AlAuSe2 in P4_2/m, conduction electrons by r2SCAN + spin-orbit coupling → thermoelectric power (TEP) at 300 K with doping of 1e+18 per cubic centimetre -566 μV K⁻¹, thermoelectric power (TEP) at 300 K with doping of 1e+19 per cubic centimetre -370 μV K⁻¹, thermoelectric power (TEP) at 300 K with doping of 1e+20 per cubic centimetre -187 μV K⁻¹, thermoelectric power (TEP) at 300 K with doping of 1e+21 per cubic centimetre -62 μV K⁻¹
Sr4SbNTe in Cmcm, holes in the valence band by r2SCAN + spin-orbit coupling (remark: The undoped crystal's own electrons and holes change the coefficient by 10 μV/K or more up to 10¹⁹ per cm³ at 900 K, and the second set's often at heavier doping and lower temperature too. Those values hang on the gap, and on giving electrons and holes the same relaxation time. r2SCAN usually makes a gap too narrow. HSE06 gives these bands a gap of 1.09 eV) → thermoelectric power (TEP) at 300 K with doping of 1e+18 per cubic centimetre 459 μV K⁻¹, thermoelectric power (TEP) at 300 K with doping of 1e+19 per cubic centimetre 272 μV K⁻¹, thermoelectric power (TEP) at 300 K with doping of 1e+20 per cubic centimetre 123 μV K⁻¹, thermoelectric power (TEP) at 300 K with doping of 1e+21 per cubic centimetre 36 μV K⁻¹